First-principles data

Task: estimate the PBEsol+DMFT result for RuIr2Si2 (No. 164).
Answer: electronic specific heat coefficient 7.030 mJ/(mol K²)

Task: estimate the PBEsol+DMFT result for a (100) film of Rh2CoSe6 (≈9-Å-thick layer, indices in the ordered crystal's lattice basis).
Answer: electronic specific heat coefficient 28.746 mJ/(mol K²)

Task: estimate the PBEsol+DMFT result for BaIrNiAg (No. 160).
Answer: electronic specific heat coefficient 10.000 mJ/(mol K²)

Q: What does PBEsol+DMFT give for NiAg2CuO4 (No. 10)?
A: The electronic specific heat coefficient is 15.640 mJ/(mol K²).